formula & symmetry & method & remark & result \\
\hline
monoclinic Si₄O₇Br₂ & C2 & r2SCAN meta-GGA & - & magnetic moment 0.00 μB/formula unit \\
L12 NiPt₃ & Pm3̄m & DFT (PBE) & - & net magnetic moment 0.00 μB/formula unit \\
orthorhombic PbPtHf & Cmcm & r2SCAN+rVV10 & - & magnetic moment per formula unit 0.00 μB \\
trigonal CdMg₂P₂ & P3̄m1 & r2SCAN meta-GGA & - & total magnetic moment 0.00 μB/formula unit \\
monoclinic VCu₂O₅ & C2/m & r2SCAN meta-GGA & - & magnetic moment 0.00 μB per formula unit \\
trigonal Mn₂Rb₂Ge₂O₇ & P3̄1m & r2SCAN meta-GGA & - & total magnetic moment 0.00 μB/formula unit \\
rhombohedral Os₃Mo₂Ti₃ & R3m & r2SCAN meta-GGA & - & total magnetic moment 0.00 μB per formula unit \\
orthorhombic Si₃CO₄ & Cmcm & r2SCAN meta-GGA & - & total magnetic moment 0.00 μB per formula unit \\
tetragonal HfThBr₈ & I4̄m2 & r2SCAN+rVV10 & - & total magnetic moment per formula unit 0.00 μ_B \\
orthorhombic FeY₂C₄ & Ibam & DFT (PBE) & - & magnetic moment 0.00 μB/formula unit \\
monoclinic NiMn₂P₂O₈ & P2₁/c & r2SCAN meta-GGA & another spin order may be lower & total magnetic moment 8.00 μB per formula unit \\
Mn4CoPtNi4 & P4/m & r2SCAN+rVV10 & not the ground state; doubtful: it relaxed to a cell whose proportions differ from the given one's by over 8% & magnetic moment 20.22 μB/formula unit \\
Be2MnV2O6 & Pnnm & r2SCAN meta-GGA & another spin order may be lower & magnetic moment 9.00 μB per formula unit \\
tetragonal Hg₇Se₂ & P4̄m2 & r2SCAN+rVV10 & - & total magnetic moment 0.00 μB per formula unit \\
rhombohedral V₂SiSe₅ & R3̄m & r2SCAN+rVV10 & the magnetic order is undecided & net magnetic moment 4.0 μB per formula unit \\
tetragonal AlPtO₄ & I4₁md & PBE0 & - & total magnetic moment 1.00 μB per formula unit \\
HgSO4 & Pmn21 & r2SCAN meta-GGA & - & magnetic moment 0.00 μB per formula unit \\
rhombohedral NdLiSe₂ & R3̄m & LDA+U+SOC & other calculations of this phase find no net moment & total magnetic moment per formula unit 2.91 μB \\
rhombohedral CrNi₅O₈ & R3̄m & r2SCAN meta-GGA & another spin order may be lower & magnetic moment per formula unit 12.78 μB \\
rhombohedral GaCr₂C & R3m & r2SCAN meta-GGA & - & net magnetic moment 0.00 μB/formula unit \\
tetragonal Pd₄W & I4/m & r2SCAN meta-GGA & - & magnetic moment 0.00 μB per formula unit \\
monoclinic V₁₂Ca₃SbO₃₂ & Cm & HSE06 hybrid DFT & the magnetic order is undecided & net magnetic moment 5.00 μB/formula unit \\
tetragonal PtRhNi & I4mm & r2SCAN meta-GGA & - & net magnetic moment 2.27 μB per formula unit \\
ν-EuBO₃ & - & r2SCAN meta-GGA & - & magnetic moment 6.0 μB/formula unit \\
cubic In₃Np & Pm3̄m & r2SCAN meta-GGA & - & total magnetic moment per formula unit 0.00 μB \\
monoclinic NbCuO₃ & C2/m & r2SCAN meta-GGA & - & total magnetic moment per formula unit 0.00 μB \\
CePdHg & P-62m & r2SCAN meta-GGA & the magnetic order is undecided & total magnetic moment 1.16 μB per formula unit \\
tetragonal CoTlF₃ & P4/mmm & optB86b-vdW & - & net magnetic moment 0.00 μB/formula unit \\
tetragonal WLiRbO₄ & I4̄ & r2SCAN meta-GGA & - & magnetic moment 0.00 μB per formula unit \\
monoclinic N₃H₁₂FeP₂O₆F₄ & P2₁/m & r2SCAN+U+rVV10 & - & net magnetic moment 0.00 μB/formula unit \\
hexagonal Bi₂PdBa₆ & P6̄2m & r2SCAN+rVV10 & the magnetic order is undecided & total magnetic moment per formula unit 0.97 μ_B \\
rhombohedral CuGe₃Si & R3̄m & r2SCAN meta-GGA & - & magnetic moment per formula unit 0.00 μB \\